compound & symmetry & system & functional & remark & result \\
\hline
ReW2 & C2/m, no. 12 & - & r2SCAN meta-GGA & - & mean atomic volume 16 A^3/atom \\
Tl2PbSe2O8 & R-3m, no. 166 & - & r2SCAN+rVV10 shifted to the HSE06 gap & - & ordinary refractive index at 589 nm 2.06; n_c(589 nm) 2.10 \\
Ta3CoS6 & P6_322, no. 182 & - & r2SCAN meta-GGA & - & largest local spin moment inside an integration sphere 2.08 μB; relative energy of the lowest-lying non-altermagnetic spin structure (lowest altermagnet taken as zero) -15 meV per magnetic atom \\
CrCuAs2S6 & C2, no. 5 & - & r2SCAN+rVV10 & - & energy barrier for interlayer sliding 1.69 meV Å⁻²; sliding energy barrier (higher value if there are two interlayer gaps) 1.69 meV Å⁻² \\
TiZr2Te6 & - & neutral Te vacancy (V(Te)) (next to 2 Ti and 1 Zr) in a sheet, 27-atom host supercell, chemical potentials taken from the elemental phases & HSE06 hybrid DFT & doubtful: it includes the strain energy of another functional's geometry & formation energy E_f 2.2 eV \\
beta-NaFeO2-type ZnGeN2 & - & - & r2SCAN meta-GGA & - & incompressibility 186 GPa \\
In7AuSr2 & P4mm, no. 99 & - & r2SCAN meta-GGA & - & incompressibility 48 GPa \\
Zn4Pt3Pd2 & P-3m1, no. 164 & - & r2SCAN meta-GGA & - & incompressibility 183 GPa \\